Calculated properties

* TaRhNi4 in F-43m: hybrid DFT (HSE06) cell volume V (Z = 4) 284.3 Å³
* PNO in Cc: DFT (LDA) cell volume V 141.8 Å³, number of formula units Z 4